When Mg2OsH6 in R-3, no. 148 is calculated with r2SCANh, the calculated smallest direct gap is 4.61 eV and the mass density is 5.57 g/cm3.
When TaN in P63/mmc is calculated with DFT-r2SCAN, the density of electronic states g(E) within roughly 0.2 eV on either side of the Fermi level is 0.143 states/eV per atom.
When MnMoN in I41md, no. 109 is calculated with DFT-r2SCAN, the current spin polarization P (maximized over direction) is 9 %, the largest altermagnetic band splitting is 1.51 eV, the average altermagnetic spin splitting is 0.183 eV and the E(lowest non-altermagnetic order) − E(lowest altermagnetic order) is 85.0 meV per magnetic atom.
When RbSb4O6Cl in P6/mmm, no. 191 is calculated with r2SCAN+rVV10, the magnetic moment per atom is 0.00 Bohr magnetons per atom.
We ran DFT-r2SCAN on CsLaGeTe4 in P21 and found that its magnetic moment per atom is 0.00 Bohr magnetons per atom.
We ran DFT-r2SCAN on Ba3SiO5 (tribarium silicate) in I4/mcm, no. 140 and found that its bulk modulus K is 83 GPa.
We ran EAM (force field) on fluorite-type platinum dialuminide (at 3 GPa) and found that its lowest ω_opt(Γ) (< 0 if imaginary) is 225.8 cm⁻¹.
When Cs2PdSb2 in Cmcm is calculated with DFT-r2SCAN, the formation energy is -0.63 eV per atom.
When Li2V8Au3H7 in I4mm, no. 107 is calculated with DFT-r2SCAN, the cell volume per atom is 9.8 Å³ per atom.
When InGaSbP3 in P3m1, no. 156 is calculated with PET-OMAD-S (machine-learned potential) (remark: without LO-TO splitting), the highest phonon wavenumber at q = 0 (without LO–TO splitting) is 317 cm⁻¹.
When Ti6PtAuN2 in Fm-3m, no. 225 is calculated with DFT-r2SCAN, the mass density is 8.55 g/cm3, the energy relative to the most stable decomposition products is 2 meV atom⁻¹, the energy of cohesion is 5.92 eV per atom and the Fermi-level density of states is 0.78 per eV per atom.
When CsPtF6 in R-3m, no. 166 is calculated with DFT-r2SCAN, the formation energy is -1.95 eV per atom.
When Cu2TiCl6 in R-3, no. 148 is calculated with DFT-HSE06, the cell volume per atom is 26.4 Å³ per atom.
When SbBO3 in P21, no. 4 is calculated with rev-vdW-DF2, the mass density is 4.26 g/cm3 and the energy relative to the most stable decomposition products is 57 meV atom⁻¹.
We ran rev-vdW-DF2 on SnWS2Se2 in P3m1, no. 156 and found that its formation energy is -0.34 eV per atom.
When Ta3C2 in R-3m, no. 166 is calculated with DFT-r2SCAN, the magnetic moment per atom is 0.00 Bohr magnetons per atom.
When fluorite-type lanthanum dihydride (+3% biaxial strain in the (001) plane, other dimensions held) is calculated with DFT-PBE (remark: without LO-TO splitting), the highest phonon wavenumber at q = 0 (without LO–TO splitting) is 888 cm⁻¹.
We ran DFT-PBE on ScRh2Sb in Fm-3m and found that its formation energy is -0.76 eV per atom.
We ran DFT-PBEsol on Ti4GaSn in P-3m1, no. 164 (2 + 2 superlattice) and found that its mass density is 6.314 g/cm3, its mean nearest-neighbor separation is 2.665 Å, its lattice parameter along the a axis is 4.592 Å, its c is 10.94 Å, its average bond length from Sn to its 11 closest atoms is 2.873 Å and its average bond length from Ga to its 11 closest atoms is 2.824 Å.
We ran SCAN on antifluorite lithium sulphide (+4.5% shear strain between [110] and [001]) and found that its E(ε) − E(0) is 3.535 meV atom⁻¹ and its τ is 1.603 GPa.
We ran PBE+D3(BJ) on CsHgBr3 in Pm-3m (on the lattice of CsCdBr3) (remark: doubtful) and found that its density of electronic states g(E) within roughly 0.2 eV on either side of the Fermi level is 0.142 states/eV per atom.
We ran DFT-r2SCAN on Ni3Te4 in C2/m and found that its magnetic moment per atom is 0.00 Bohr magnetons per atom.
When Al2PAs in P-4m2, no. 115 (+2% biaxial strain in the (001) plane, other dimensions held) is calculated with DFT-PBEsol, the hole eff. mass (directional harmonic avg.) is 0.266 m_e, the E(ε) − E(0) is 9.159 meV atom⁻¹ and the half-trace of the in-plane stress tensor (compression negative) is 3.283 GPa.
We ran DFT-r2SCAN on SrAgO2 in P4/mmm, no. 123 and found that its cell volume per atom is 14.8 Å³ per atom.